Computed values

C14H22CoN4O10 (P-1) / r²SCAN+rVV10 / Curie Weiss temperature -1.3 K
Ni4H3 (Cmmm) / DFT (r2SCAN) (remark: the magnetic order is undecided) / largest atomic moment 0.28 μB / magnetisation 0.00 T / size of the spin polarisation at Fermi level 0.00 % / lead of parallel spins over the best other order -4 meV per magnetic atom
Ru2YLaGe2Si4 (Amm2) / DFT (PBEsol) / lowest optical phonon at the zone centre (negative if imaginary) 93.34 cm⁻¹
LaRhGa2 (P21/m) / DFT (r2SCAN) / states at the Fermi level per eV per atom of its element (La 5d) 0.66 / states at the Fermi level per eV per atom of its element (La 4f) 0.073 / states at the Fermi level per eV per atom of its element (Rh 4d) 0.34 / states at the Fermi level per eV per atom of its element (Ga 4s) 0.064 / states at the Fermi level per eV per atom of its element (Ga 4p) 0.35